Calculated properties

Cu3SbS4 [Pmn21], interstitial Sb | r2SCAN with HSE06 band edges (remark: further charges may be stable) | transition level above valence band (+2/+1): 0.40 eV | transition level below conduction band (+2/+1): 0.07 eV
PdZr$_2$Te$_4$ [C2/m, #12] | r2SCAN+rVV10 | unscreened plasma energy of free electrons: 2.05 eV | least unscreened plasma energy over polarisations: 1.83 eV | lowest plasmon: 17.63 eV | sunlight absorbed by an opaque piece: 55 % | daylight through a 10 nm film: 37 % | width of hyperbolic range: 0.00 eV
Ti$_4$Mn$_3$Rh [P4/mmm, #123] | GGA-PBEsol | reflectance at 589 nm: 61.95 % | refractive index at 193 nm: 0.751 | extinction coefficient at 193 nm: 2.549
Ga2PSb [P3m1], (11-20) surface, 8.1 Å film | HSE12+SOC | calculated smallest direct gap: 1.970 eV
Ag$_2$CdGeTe$_3$Se [Cm, #8], V$_\text{Ge}$ center, defect formation energy minimized over growth conditions | r2SCAN+rVV10 with HSE06 band edges | formation energy with Fermi level at valence band top (charge +2): 1.74 eV | formation energy with Fermi level at valence band top (charge +1): 2.04 eV | formation energy with Fermi level at valence band top (charge -1): 2.50 eV | formation energy with Fermi level at valence band top (charge -2): 3.20 eV | formation energy with Fermi level at valence band top (charge -3): 4.27 eV
TaW$_3$S$_4$Se$_4$ [Imm2, #44] | rVV10 | density of states within about 0.4 eV of the Fermi level: 0.308 states/eV per atom | shear modulus (Hill average): 32.62 GPa | Young's modulus (Hill average): 81.43 GPa | Poisson's ratio (Hill average): 0.248
Be$_4$ZnS$_5$ [I$\bar{4}$m2, #119] | GGA-PBEsol | energy of formation: -1.0 eV/atom
Mg2TiGeN4 [Pmn21] | r²SCAN | distance to the next valence band: 0.00 eV
C6H3Cl3O [P21/c] | r2SCAN+rVV10 | electrons per atom (filled shells, Cl 3p): 5.1 | band centre from the valence band top (filled shells, Cl 3p): -3.47 eV
Mg$_3$ZnTe$_4$ [P$\bar{4}$3m, #215] | r²SCAN | volume: 32 Å³/atom
WSi$_2$O$_6$ [C2/c, #15] | r2SCAN+U | volume: 12 Å³/atom
Rh$_4$GeSb$_3$ [Pm, #6] | r²SCAN | bulk modulus: 153 GPa
LiNdOSe [P4/nmm] | r2SCAN shifted to the HSE06 gap (remark: 4f levels left out) | onset of direct absorption at 1 per μm: 4.37 eV | calculated onset above band gap: 0.80 eV | onset of direct absorption at 10 per μm: 4.58 eV | direct absorption at 589 nm: 0.00 per μm | efficiency of an ideal solar cell 0.5 μm thick by direct absorption: 0.0 %
Cu3NbSe2S2 [Cmm2], electrons | r2SCAN + SOC | Seebeck coefficient at 900 K (doping 1e+18 per cm³): -745 μV/K | Seebeck coefficient at 900 K (doping 1e+19 per cm³): -547 μV/K | Seebeck coefficient at 900 K (doping 1e+20 per cm³): -350 μV/K | Seebeck coefficient at 900 K (doping 1e+21 per cm³): -158 μV/K
Co2Ir2Rh [P4/n], 2 + 2 superlattice | PET-OMat-S (machine-learned potential) | bulk modulus: 207 GPa
AuAlSe$_2$ [C2, #5] | HSE | calculated layer band gap: 2.84 eV